DFT results

NaCaAsO<sub>4</sub> [Pnma, no. 62]; r2SCAN; sodium electric field gradient (V<sub>zz</sub>): 1.03 ×10²¹ V/m²; asymmetry parameter η of the Na EFG tensor: 0.61; magnitude of the Na quadrupole coupling constant: 2.59 MHz; highest zero-field quadrupole resonance frequency of the Na nuclei: 1.38 MHz; calcium electric field gradient (V<sub>zz</sub>): 2.91 ×10²¹ V/m²; asymmetry parameter η of the Ca EFG tensor: 0.04
CoSeI [Pmmn]; r2SCAN+rVV10; cobalt electric field gradient (V<sub>zz</sub>): -2.05 ×10²¹ V/m²; asymmetry parameter η of the Co EFG tensor: 0.21; magnitude of the Co quadrupole coupling constant: 20.8 MHz; highest zero-field quadrupole resonance frequency of the Co nuclei: 4.43 MHz; selenium electric field gradient (V<sub>zz</sub>): 6.89 ×10²¹ V/m²; asymmetry parameter η of the Se EFG tensor: 0.98
MgAu8Zn2 [C2/m]; r2SCAN; magnesium electric field gradient (V<sub>zz</sub>): -0.66 ×10²¹ V/m²; asymmetry parameter η of the Mg EFG tensor: 0.49; magnitude of the Mg quadrupole coupling constant: 3.19 MHz; highest zero-field quadrupole resonance frequency of the Mg nuclei: 0.917 MHz; zinc electric field gradient (V<sub>zz</sub>): 2.29 ×10²¹ V/m²; asymmetry parameter η of the Zn EFG tensor: 0.68
Hf<sub>2</sub>ZnGe<sub>2</sub> [C2/m, no. 12]; r2SCAN; zinc electric field gradient (V<sub>zz</sub>): 2.89 ×10²¹ V/m²; asymmetry parameter η of the Zn EFG tensor: 0.37; magnitude of the Zn quadrupole coupling constant: 8.53 MHz; highest zero-field quadrupole resonance frequency of the Zn nuclei: 2.50 MHz
CaSnTeO<sub>6</sub> [P-31c, no. 163]; r2SCAN; tellurium electric field gradient (V<sub>zz</sub>): 3.35 ×10²¹ V/m²; asymmetry parameter η of the Te EFG tensor: 0.00; oxygen electric field gradient (V<sub>zz</sub>): 10.2 ×10²¹ V/m²; asymmetry parameter η of the O EFG tensor: 0.87; magnitude of the O quadrupole coupling constant: 6.30 MHz; highest zero-field quadrupole resonance frequency of the O nuclei: 1.70 MHz
TaMnIrZn [I-4m2, no. 119]; r2SCAN; zinc electric field gradient (V<sub>zz</sub>): -0.98 ×10²¹ V/m²; asymmetry parameter η of the Zn EFG tensor: 0.29; magnitude of the Zn quadrupole coupling constant: 2.90 MHz; highest zero-field quadrupole resonance frequency of the Zn nuclei: 0.857 MHz
hexagonal Li3P [P63/mmc]; r2SCAN; phosphorus electric field gradient (V<sub>zz</sub>): 1.23 ×10²¹ V/m²; asymmetry parameter η of the P EFG tensor: 0.00
Nb<sub>4</sub>AuSiC<sub>2</sub> [P-6m2, no. 187]; r2SCAN; silicon electric field gradient (V<sub>zz</sub>): -5.05 ×10²¹ V/m²; asymmetry parameter η of the Si EFG tensor: 0.00; asymmetry parameter η of the C EFG tensor: 0.00
yttrium francisite (YCu<sub>3</sub>O<sub>2</sub>(SeO<sub>3</sub>)<sub>2</sub>Cl); r2SCAN+U; yttrium electric field gradient (V<sub>zz</sub>): 3.69 ×10²¹ V/m²; asymmetry parameter η of the Y EFG tensor: 0.23; selenium electric field gradient (V<sub>zz</sub>): -35.7 ×10²¹ V/m²; asymmetry parameter η of the Se EFG tensor: 0.02; chlorine electric field gradient (V<sub>zz</sub>): -5.07 ×10²¹ V/m²; asymmetry parameter η of the Cl EFG tensor: 0.07
SbTeSe [C2/m, no. 12]; r2SCAN+rVV10; selenium electric field gradient (V<sub>zz</sub>): 24.2 ×10²¹ V/m²; asymmetry parameter η of the Se EFG tensor: 0.08
CaTaIr2 [P4/mmm]; r2SCAN; calcium electric field gradient (V<sub>zz</sub>): -3.42 ×10²¹ V/m²; asymmetry parameter η of the Ca EFG tensor: 0.00; magnitude of the Ca quadrupole coupling constant: 3.37 MHz; highest zero-field quadrupole resonance frequency of the Ca nuclei: 0.723 MHz
BaAg<sub>6</sub>P<sub>2</sub> [P4/mmm, no. 123]; r2SCAN; barium electric field gradient (V<sub>zz</sub>): 0.68 ×10²¹ V/m²; asymmetry parameter η of the Ba EFG tensor: 0.00; magnitude of the Ba quadrupole coupling constant: 3.89 MHz; highest zero-field quadrupole resonance frequency of the Ba nuclei: 1.94 MHz; phosphorus electric field gradient (V<sub>zz</sub>): 7.27 ×10²¹ V/m²; asymmetry parameter η of the P EFG tensor: 0.00